Formula  Symmetry  Functional  Bulk resistivity × MFP, directional mean [10⁻¹⁶ Ω m²]  in-plane ρλ product [10⁻¹⁶ Ω m²]  ρ × λ parallel to the c axis [10⁻¹⁶ Ω m²]  Isotropic Poisson ratio (VRH)  Longitudinal wave speed cL in a polycrystal [km s⁻¹]  Shear sound speed (polycrystalline) [km s⁻¹]
TiTaGe2  P4mm  PBEsol  9.926  8.229  16.89  0.262  5.199  2.953